First-principles data

compound; symmetry; method; heat of formation [eV per atom]; measured
Ru2Sn3Pb; Fmm2; SevenNet-l3i5 (machine-learned potential); -0.09; -
Rb2PmYSe4; P2/m; r²SCAN+rVV10; -2.03; -
NdTmS3; P2_1/m; DFT-r2SCAN; -2.41; -
LiMgPdAgSb2; Pmm2; r²SCAN+rVV10; -0.44; -
MoI2; Cmce; PBE+D3; -0.31; formation enthalpy = -105 kJ/mol
ScMgGa2; P4/mmm; DFT-r2SCAN; -0.49; -
Cd3MgS2Te2; R3m; DFT-r2SCAN; -0.79; -
La8InAl7O24; Pm-3m; DFT-r2SCAN; -3.47; -
MgSb2; P2_1/c; r²SCAN+rVV10; -0.20; -
Lu3TaO7; C222_1; DFT-r2SCAN; -3.66; -
Ba8SrIn4N; I4/m; DFT-r2SCAN; -0.48; -
Pd8Zn2P; C2/m; PET-OMat-S (machine-learned potential); -0.40; -